[r2SCAN] CuLa2N2 (I4/mmm): unit cell volume (Z = 2) = 173.9 Å³, volume per atom = 17.39 Å³
[r2SCAN] Co1 Fe3 Se4 (P-42m): unit-cell volume = 176.6 Å³, number of atoms in the cell = 8
[r²SCAN+rVV10] Cr(NH3)4O(OH)·2H2O (Cm): unit cell volume (Z = 2) = 395.2 Å³
[PBEsol] Ag1 K3 O2 (Ibam): unit-cell volume (24 atoms) = 481.4 Å³
[PBE0] Ba3 Gd2 P4 S16 (Pbcn): cell volume V = 2586 Å³, number of formula units Z = 4
[PET-OMAD-S (machine-learned potential)] C3 Nb1 Ta1 Ti1 (I4mm): cell volume V = 127.8 Å³, number of atoms in the cell = 12
[PBE] Co1 Fe1 O6 Ti2 (R3): volume of the unit cell (hexagonal axes) = 312.6 Å³, number of atoms in the cell = 30
[MACE-MPA-0 (machine-learned potential)] Ba1 O3 Sn1 (Pnma): volume of the unit cell (20 atoms) = 391.1 Å³
[r²SCAN+rVV10] Cl6 Er1 Na3 (P-3c1): unit cell volume (60 atoms) = 1486 Å³
[MACE-MPA-0 (machine-learned potential)] K6CTe (C2/m): conventional cell volume (Z = 2) = 796.0 Å³
[LDA] Cu1 Se2 Y1 (P3m1): unit cell volume (Z = 1) = 86.08 Å³
[r2SCAN] Bi2 Pb1 Sn1 (Fm-3m): volume of the unit cell (16 atoms) = 481.7 Å³, volume per atom = 30.10 Å³